| crystal | symmetry | method | result |
|---|---|---|---|
| C$_{19}$H$_{14}$N$_2$ | P-1 | r2SCAN+rVV10 shifted to the HSE06 gap | real part of the refractive index at 589 nm with the electric field 43° off the b axis 1.60; n at 589 nm along the indicatrix axis 56° from the crystallographic c axis 2.00; refractive index at 589 nm in a direction 26° from the a axis 2.24 |
| CsAgCrCl6 | C2 | r2SCAN+U+rVV10 shifted to the HSE06 gap | n at 589 nm along the indicatrix axis 32° from the crystallographic c axis 1.78; refractive index at 589 nm in a direction 35° from the a axis 2.09; real part of the refractive index for E ∥ b at 589 nm 2.57 |